First-principles data

| Compound | Symmetry | Functional | Result |
|---|---|---|---|
| RhCu2 | P-3m1 | DFT-r2SCAN | abs. cross section per particle volume (small sphere in water, 400–700 nm) 16 μm²/μm³; abs. cross section per particle volume (small sphere in water, 700–1350 nm) 2.9 μm²/μm³ |
| LaYGa₃ | Cmcm, no. 63 | DFT-r2SCAN | plasma energy 2.63 eV; rms Fermi velocity ⟨v_F²⟩^(1/2) 4.04 ×10⁵ m/s; ρλ 30.1 ×10⁻¹⁶ Ω m²; ħω_p,min 1.80 eV; plasma frequency along the direction where it is highest 3.33 eV; resistivity–mean free path product along the best axis 19.6 ×10⁻¹⁶ Ω m² |
| Ba₅Sr₄ | I4/mmm, no. 139 | DFT-r2SCAN | volume 62.4 Å^3/atom |
| Sr₂N₂Cl | C2/c, no. 15 | r2SCAN-L | average DOS within approximately ±0.4 eV of the Fermi level 0.417 states/eV per atom |